Simulation summary

[r2SCAN + SOC] CdSnGeAsP (P1) (remark: The undoped crystal's own electrons and holes change the coefficient by 10 μV/K or more up to 10²⁰ per cm³ at 300 K, up to 10²⁰ at 600 K and up to 10²⁰ at 900 K, and the second set's often at heavier doping and lower temperature too. Those values, of which some even have their sign reversed, hang on the overlap, and on giving electrons and holes the same relaxation time. r2SCAN can close a real gap. HSE06 gives these bands a gap of 0.04 eV): intrinsic thermopower along the most conductive direction at room temperature = -4 uV/K, intrinsic thermopower along the most conductive direction at 600 K = -5 uV/K, intrinsic thermopower along the most conductive direction at 900 K = 3 uV/K, zero-doping Seebeck coefficient at room temperature in the second most conductive principal direction = -48 uV/K, zero-doping Seebeck coefficient at 600 K in the second most conductive principal direction = -78 uV/K, zero-doping Seebeck coefficient at 900 K in the second most conductive principal direction = -80 uV/K
[HSE06 + SOC] Sc2Se2S (C2/m): intrinsic thermopower at 900 K = -128 uV/K
[r2SCAN + SOC] ordered Cd₀.₅Zn₀.₅Te₀.₅Se₀.₅ (Cc): intrinsic thermopower at 600 K = -714 uV/K, intrinsic thermopower at 900 K = -476 uV/K
[HSE06 + SOC] h-gallium telluride: thermopower S (undoped, a direction, 600 K) = -407 uV/K, thermopower S (undoped, a direction, 900 K) = -315 uV/K, intrinsic Seebeck coefficient along the c axis at 600 K = 284 uV/K